Simulation summary

trigonal TlGaS₂ (thallium thiogallate) (P3m1) was studied in PBE+D3(BJ), where its unit cell volume equals 192.5 Å³ and its number of atoms in the cell equals 8. Within r2SCAN meta-GGA, Na6ZnSn2 (C2/m) is found to have a unit cell volume (18 atoms) of 500.8 Å³.